| Compound | Space group | Functional | Result |
|---|---|---|---|
| La4As3Te | Pmmm | r2SCAN+rVV10 | elastic shear modulus 41.0 GPa; Young's modulus 103 GPa; Poisson's ratio 0.25; density ρ 6.19 g/cm³; inverse volume compressibility 69.5 GPa; universal elastic anisotropy (AU) 1.2 |
| ordered CdGeTe1.5Se0.5 | R3m | r2SCAN+rVV10 | elastic shear modulus 18 GPa; Young's modulus 48 GPa |
| Cs2RbIn2AlSe6 | I4/mcm | r2SCAN+rVV10 | elastic shear modulus 15 GPa; Young's modulus 37 GPa |
| Ca8Al | I4/mmm | r2SCAN meta-GGA | elastic shear modulus 12.5 GPa; Young's modulus 31.3 GPa; Poisson's ratio 0.25; density ρ 1.71 g/cm³; inverse volume compressibility 20.7 GPa; universal elastic anisotropy (AU) 2.2 |
| Ru2VIn | Fm-3m | r2SCAN+rVV10 | elastic shear modulus 105 GPa; Young's modulus 275 GPa |
| RbScTe2 | R-3m | r2SCAN meta-GGA | elastic shear modulus 20 GPa; Young's modulus 49 GPa |
| Ti2NbPt | Ama2 | r2SCAN meta-GGA | elastic shear modulus 89.3 GPa; Young's modulus 230 GPa; Poisson's ratio 0.29; density ρ 9.75 g/cm³; inverse volume compressibility 181 GPa |
| MgHfSb | I4/mmm | r2SCAN meta-GGA | elastic shear modulus 41 GPa; Young's modulus 104 GPa |
| Ca2Au4ZnGa3 | P-4m2 | r2SCAN meta-GGA | elastic shear modulus 18.6 GPa; Young's modulus 51.9 GPa; Poisson's ratio 0.40; density ρ 9.39 g/cm³; inverse volume compressibility 81.8 GPa; universal elastic anisotropy (AU) 0.32 |